Computed values

We ran r²SCAN on Zr6GaSn (Pm-3) and found that its magnetic polarization J is 0.095 T and its spin polarization ratio at the Fermi level is 25 %. When PdGeIrO6 (P-31c) is calculated with r²SCAN, the magnetic polarization J is 0.13 T and the spin polarization ratio at the Fermi level is -98 %. We ran r²SCAN+rVV10 on CsCe2Te6 (Amm2) and found that its magnetic polarization J is 0.021 T and its spin polarization ratio at the Fermi level is 64 %. We ran r²SCAN+rVV10 on Ba2Rh (C2/m) and found that its magnetic polarization J is 0.015 T and its spin polarization ratio at the Fermi level is -5 %.